DFT results

When LiOH (anhydrous lithium hydroxide) (R3m) is calculated with GGA-PBEsol, the cell volume (hexagonal axes) is 67.49 Å³ and the number of atoms in the cell is 9.
We ran GGA-PBEsol on HfFe<sub>4</sub>Au (F-43m) and found that its cell volume (24 atoms) is 314.5 Å³ and its volume per atom is 13.11 Å³.